Task: estimate the r2SCAN result for W5Ge3 [I4/mcm, tetragonal].
Answer: net moment 0.00 μB/formula unit

Q: What does HSE06 give for HfZr2GeO8 [I-42m, tetragonal]?
A: The net moment per formula unit is 0.00 μB.